Simulation summary

We ran r2SCAN on GeSn3Te3Se [Amm2, #38] and found that its mass density is 6.026 g/cm^3, its average nearest-neighbour interatomic distance is 2.918 Å, its a is 4.326 Å, its b is 12.39 Å, its c-axis length is 9.156 Å and its ⟨d_NN⟩ (Ge site, 6-fold coordination) is 3.112 Å.

We ran r²SCAN+rVV10 on Ta0.77Al0.23Ox glass (remark: a learned potential made the glass) and found that its ρ is 6.70 g/cm^3.